Simulation summary

As₂O₃ (diarsenic trioxide) (P2₁/c) was studied in HSE, where its calculated monolayer energy gap equals 5.58 eV. Within HSE, As₂Te₃ (arsenic(III) telluride) (R-3m) is found to have a calculated monolayer energy gap of 0.95 eV. Ge1 In1 Na1 S3 (P2₁/m) was studied in HSE, where its calculated monolayer energy gap equals 2.81 eV. GeO (germanium(II) oxide) (Pbcm) was studied in r2SCAN+rVV10, where its calculated monolayer energy gap equals 3.40 eV and its calculated minimum direct band gap of the monolayer equals 3.42 eV. Within r2SCAN+rVV10, H4 N2 Te1 Zn1 (P2₁) is found to have a calculated monolayer energy gap of 2.43 eV and a calculated SOC-included band gap E_g of the monolayer of 2.36 eV. Within r2SCAN+U+rVV10, I4 Li1 V1 (P-1) is found to have a calculated monolayer energy gap of 0.72 eV, a calculated monolayer minimum same-spin direct bandgap of 0.98 eV and a calculated SOC-included band gap E_g of the monolayer of 0.47 eV. Within HSE, MoS₂ (molybdenum(IV) sulfide) (P6₃/mmc) is found to have a calculated monolayer energy gap of 2.15 eV. Ga2 Mg2 Se5 (P-3m1) was studied in r2SCAN+rVV10, where its calculated monolayer energy gap equals 1.16 eV. Within HSE, Ga2 H2 O9 S1 Te1 (P2₁/m) is found to have a calculated monolayer energy gap of 4.61 eV. Sn₂O₃ (tin sesquioxide) (R-3) was studied in HSE, where its calculated monolayer energy gap equals 3.97 eV. Al₂Te₃ (aluminium telluride) (P2₁/c) was studied in HSE, where its calculated monolayer energy gap equals 2.53 eV. Within HSE, Cu₂WS₄ (copper tungsten sulfide) (P-42m) is found to have a calculated monolayer energy gap of 2.53 eV. Within r2SCAN+rVV10, GaBi (gallium bismuthide) (P2₁/m) is found to have a calculated monolayer energy gap of 0.00 eV.